Mo2C (P-3m1) | BEEF-vdW | lowest optical phonon at the zone centre (negative if imaginary) 189.1 cm⁻¹
Cu₂Te₂S (C2/m), (001) in-plane biaxial strain of +1.5% | PBEsol | lowest optical phonon at the zone centre (negative if imaginary) 36.30 cm⁻¹
CrNaK₂H₆ (Fm3̄m) | GAM (remark: doubtful: it includes the strain energy of another functional's geometry) | formation energy -0.07 eV per atom
Zr4CN (Imma) | r²SCAN | resistivity times mean free path along worst axis 21.1 ×10⁻¹⁶ Ω m² | spin polarisation of current 19 %
ScCu₂YO₄ (P3̄m1), holes | r2SCAN+SOC | Seebeck coefficient at 900 K (doping 1e+18 per cm³) 884 μV/K | Seebeck coefficient at 900 K (doping 1e+19 per cm³) 685 μV/K | Seebeck coefficient at 900 K (doping 1e+20 per cm³) 487 μV/K | Seebeck coefficient at 900 K (doping 1e+21 per cm³) 286 μV/K
NaCl-type TmAs | LAK | formation energy -1.58 eV per atom; vs experiment: formation enthalpy = -72.8 kcal/mol (NaCl structure)
NaAg2AsCl6 (R3) | r2SCAN+rVV10 | electrons per atom (filled shells, Ag 4d) 9.9 | band centre from the valence band top (filled shells, Ag 4d) -1.61 eV | electrons per atom (filled shells, As 4s) 2.0 | band centre from the valence band top (filled shells, As 4s) -9.48 eV | electrons per atom (filled shells, As 4p) 2.2 | electrons per atom (filled shells, Cl 3p) 5.5
Al₂CuSc (C2/m) | r²SCAN | lattice constant a 5.658 Å | lattice constant b 5.663 Å | lattice constant c 4.027 Å | density 4.182 g/cm³ | mean distance to the nearest neighbour 2.829 Å | mean distance from Sc to its 12 nearest neighbours 2.836 Å